First-principles data

With rev-vdW-DF2, we obtain for Al2Ga2Se3Te3 (space group P2/m) a unit cell volume of 249.7 Å³, a number of formula units Z of 1 and a volume per atom of 24.97 Å³.
Calculations on LiF (space group Fm-3m) with r2SCAN yield a unit cell volume of 63.52 Å³ and a number of formula units Z of 4.
With r2SCAN, we obtain for Pb4CdSe5 (space group R-3m) a unit cell volume (hexagonal axes) of 842.7 Å³ and a number of formula units Z of 3.
With rigid-ion Morse (force field), we obtain for GeSiO4 (space group Fmmm) a unit cell volume of 940.1 Å³ and a number of formula units Z of 8.
Calculations on HfTiV2O8 (space group Cmm2) with PBE yield a unit cell volume (24 atoms) of 262.4 Å³.
With PBEsol, we obtain for Au7Al (space group P-1) a unit cell volume of 134.3 Å³ and a number of formula units Z of 1.
Calculations on Ba2PtNiSb2 (space group P-6m2) with HSE06 yield a unit cell volume of 174.5 Å³ and a number of atoms in the cell of 6.
With r²SCAN+D4, we obtain for (SCl2)(POCl3) (space group P21/m) a unit cell volume of 425.4 Å³, a number of atoms in the cell of 16 and a volume per atom of 26.59 Å³.
Calculations on MgLaAgIn (space group F-43m) with BEEF-vdW yield a unit cell volume of 412.9 Å³ and a number of atoms in the cell of 16.
Calculations on Sr2LaFe3O9 (space group P-3m1) with SevenNet-l3i5 (machine-learned potential) yield a unit cell volume of 180.4 Å³ and a number of atoms in the cell of 15.
With PET-OMAD-S (machine-learned potential), we obtain for indium monophosphide (InP) (space group P-6m2) a unit cell volume of 42.17 Å³ and a number of atoms in the cell of 2.
Calculations on lithium calcium germanate (Li2CaGeO4) (space group Pc) with r2SCAN yield a unit cell volume of 195.7 Å³ and a number of atoms in the cell of 16.
Calculations on Ba2CaWO6 (space group Fm-3m) with PBEsol+D3(BJ) yield a unit cell volume (Z = 4) of 570.5 Å³.
Calculations on NaCl-type indium(II) telluride with r2SCAN yield a unit cell volume of 241.7 Å³, a number of formula units Z of 4 and a volume per atom of 30.21 Å³.
With HSEsol, we obtain for KAlS2 (space group Cmc21) a unit cell volume of 392.8 Å³ and a number of formula units Z of 4.
With r2SCAN, we obtain for La2YSc (space group C2/m) a unit cell volume of 258.7 Å³ and a number of formula units Z of 2.
With r²SCAN+rVV10, we obtain for Ti2SSe3 (space group P3m1) a unit cell volume (6 atoms) of 130.4 Å³ and a volume per atom of 21.73 Å³.
Calculations on palladium (Pd) (space group Fm-3m) with r2SCAN yield a unit cell volume of 59.94 Å³, a number of atoms in the cell of 4 and a volume per atom of 14.98 Å³.
With r2SCAN, we obtain for MgSc2O4 (space group Fd-3m) a unit cell volume of 668.6 Å³, a number of formula units Z of 8 and a volume per atom of 11.94 Å³.
With r2SCAN, we obtain for HfFeB3 (space group Cmcm) a unit cell volume (20 atoms) of 186.6 Å³ and a volume per atom of 9.330 Å³.
With r2SCAN, we obtain for CuBSeS (space group Cc) a unit cell volume of 246.7 Å³, a number of atoms in the cell of 16 and a volume per atom of 15.42 Å³.
With HSE06, we obtain for NiCoO3 (space group R3) a unit cell volume (hexagonal axes, Z = 6) of 259.8 Å³ and a volume per atom of 8.660 Å³.
With PBEsol, we obtain for FeNi5P (space group P4/mmm) a unit cell volume of 77.29 Å³, a number of atoms in the cell of 7 and a volume per atom of 11.04 Å³.
Calculations on Al2B4As3Sb3 (space group P3m1) with LDA yield a unit cell volume of 222.1 Å³, a number of formula units Z of 1 and a volume per atom of 18.51 Å³.
Calculations on Eu2PBr2 (space group P-3m1) with r²SCAN+rVV10 yield a unit cell volume of 151.5 Å³, a number of formula units Z of 1 and a volume per atom of 30.31 Å³.
With r2SCAN, we obtain for La2Ni2Se (space group P63/mmc) a unit cell volume (10 atoms) of 231.8 Å³ and a volume per atom of 23.18 Å³.
Calculations on CaLa2Sc (space group P4/mmm) with r2SCAN yield a unit cell volume of 144.6 Å³, a number of formula units Z of 1 and a volume per atom of 36.16 Å³.
Calculations on SnHgSe2 (space group R3m) with LDA yield a unit cell volume (hexagonal axes, 12 atoms) of 336.8 Å³.
With r²SCAN+rVV10, we obtain for RbBiTi2O6 (space group Imm2) a unit cell volume of 256.0 Å³ and a number of formula units Z of 2.
With PBE, we obtain for HfFe2SnSb (space group I4mm) (remark: not the ground state) a unit cell volume of 192.1 Å³ and a number of atoms in the cell of 10.
Calculations on Ca2O2BrCl (space group C2/m) with MACE-MPA-0+D3(BJ) (machine-learned potential) yield a unit cell volume of 494.4 Å³, a number of formula units Z of 4 and a volume per atom of 20.60 Å³.
Calculations on V2MoAu (space group P4/mmm) with PBEsol yield a unit cell volume (Z = 1) of 58.19 Å³.